First-principles data

crystal	space group	method	result
EuThV2O8	#119	r2SCAN+U	average europium spin moment with its induced spin polarisation included 6.99 μB
Ba3Fe2InO9	#164	r²SCAN	average iron spin moment with its induced spin polarisation included 3.49 μB
SrVSi2O7	Cmcm	r2SCAN+U	average vanadium spin moment with its induced spin polarisation included 1 μB
ZnNiTiO4	#74	r2SCAN+U	average nickel spin moment with its induced spin polarisation included 2 μB
CoGa2TiO6	#146	r2SCAN+U	average cobalt spin moment with its induced spin polarisation included 3 μB
K4PtO4	#12	r²SCAN	average platinum spin moment with its induced spin polarisation included 2 μB
ScMgZrZn	#99	r²SCAN	average zirconium spin moment with its induced spin polarisation included 0.46 μB
Ba3FeGe5O14	#5	r2SCAN+U	average iron spin moment with its induced spin polarisation included 4 μB